DFT results

crystalline W3Au/a-Al2O3
functional: r2SCAN with HSE06 band edges
remark: a learned potential made the glass; doubtful
hole Schottky barrier: 3.619 eV

crystalline W3Os/a-HfO2, with 2 O/nm² at the interface
functional: r2SCAN with HSE06 band edges
remark: a learned potential made the glass; doubtful
hole Schottky barrier: 3.658 eV